Calculated properties

Compound & Symmetry & Theory & Net magnetic moment [μB/formula unit] \\
\hline
hexagonal Hf$_{9}$Li$_{3}$N$_{11}$ & P6$_{3}$mc & r2SCAN & 0.00 \\